According to r2SCAN meta-GGA, YMgAuZn (space group F-43m) has a bulk modulus of 80 GPa.